Simulation summary

PBEsol+DMFT gives FePdAl2 (110) (P4/mmm) (d_slab = 8.3 Å) an electronic heat capacity coefficient of 15.728 mJ/(mol K²).
PBEsol+DMFT predicts that CaRhZn2 (R3m) (keeping the CaAgZn2 lattice) has an electronic heat capacity coefficient of 5.052 mJ/(mol K²).
PBEsol+DMFT predicts that GdCoPbSi2 (Fmm2) has an electronic heat capacity coefficient of 3.815 mJ/(mol K²).
PBEsol+DMFT gives MgRuO4 (P2/c) an electronic heat capacity coefficient of 13.416 mJ/(mol K²).